Calculated properties

ZrMoGe in Cmce by r²SCAN => logarithmic average phonon frequency ω_log in r2SCAN 14.3 meV, clean-limit London penetration depth 72 nm, clean-limit coherence length (r2SCAN) 53 nm, r2SCAN superconducting gap anisotropy on the Fermi surface 78 %, twice the first moment of the Eliashberg function α²F(ω) in r2SCAN 248 meV²